Within HSE, ordered PbCd3Se2Te1.5S0.5 (Fmm2) is found to have a mean distance from S to its 4 nearest neighbours of 2.722 Å.